Computed values

ordered Zr$_{1.5}$Ti$_{0.5}$BiAs (No. 156) (fixed Zr$_{3}$TiBi$_{2}$P$_{2}$ cell) was studied in PET-OMat-S (machine-learned potential), where its lowest zone-center optical phonon frequency (negative if imaginary) equals 71.10 cm⁻¹.
ordered InAl$_{0.5}$Ga$_{0.5}$NSb (No. 6) was studied in PET-OMat-S (machine-learned potential), where its lowest zone-center optical phonon frequency (negative if imaginary) equals 36.70 cm⁻¹.
BaAuIn$_{3}$ (No. 107) ((110) plane strained biaxially by -1%) was studied in HSE06, where its lowest zone-center optical phonon frequency (negative if imaginary) equals 47.40 cm⁻¹.
Within r2SCAN, SrPbHf2O6 (Imm2) (+1% uniaxial strain along [001]) is found to have a lowest zone-center optical phonon frequency (negative if imaginary) of 38.90 cm⁻¹, an average ε$_{∞}$ of 4.895 and a zero-frequency electronic refractive index (directional average) of 2.212.
Sr$_{2}$CdPbTe$_{4}$ (No. 10) was studied in PET-OMAD-S (machine-learned potential), where its lowest zone-center optical phonon frequency (negative if imaginary) equals 31.21 cm⁻¹.
Within GFN1-xTB (tight binding), SnGe$_{7}$Si$_{4}$ (No. 156) is found to have a lowest zone-center optical phonon frequency (negative if imaginary) of 26.90 cm⁻¹.
ordered Hg$_{0.5}$Cd$_{0.25}$Zn$_{0.25}$Te (No. 82) was studied in r2SCAN, where its lowest zone-center optical phonon frequency (negative if imaginary) equals 23.82 cm⁻¹, its average lattice thermal conductivity at 300 K equals 1.160 W m-1 K-1, its in-plane (⊥ c) lattice thermal conductivity at 300 K equals 1.188 W m-1 K-1, its c-axis phonon thermal conductivity κ$_{ph}$ at T = 300 K equals 1.102 W m-1 K-1 and its mean κ$_{lat}$ of the monoisotopic crystal at T = 300 K equals 1.162 W m-1 K-1.
Within r2SCAN, RbAuO$_{2}$ (No. 63) is found to have a lowest zone-center optical phonon frequency (negative if imaginary) of 66.24 cm⁻¹, an average lattice thermal conductivity at 300 K of 4.699 W m-1 K-1 and a mean κ$_{lat}$ of the monoisotopic crystal at T = 300 K of 4.708 W m-1 K-1.
Within EAM (force field), hcp elemental iron ((11$\bar{2}$0) plane strained biaxially by -1.5%) is found to have a lowest zone-center optical phonon frequency (negative if imaginary) of 110.8 cm⁻¹.
Sr$_{2}$Pd$_{2}$Ag (No. 71) (shear strain of +1.5% between the [010] and [100] directions) was studied in PBEsol, where its lowest zone-center optical phonon frequency (negative if imaginary) equals 71.28 cm⁻¹.
Within PET-OMAD-S (machine-learned potential), GaSnBi (No. 107) is found to have a lowest zone-center optical phonon frequency (negative if imaginary) of 36.15 cm⁻¹.
Within SG4, Zr$_{3}$Ga (No. 223) is found to have a lowest zone-center optical phonon frequency (negative if imaginary) of 120.0 cm⁻¹.